Q: What does PBEsol give for D03 Fe3Ga (space group No. 225)?
A: The cell volume is 182.0 Å³, the number of formula units Z is 4 and the volume per atom is 11.37 Å³.